DFT results

r2SCAN+rVV10 run on tetragonal BaAgAs (No. 129) finished: total spin moment = 0.00 μB/formula unit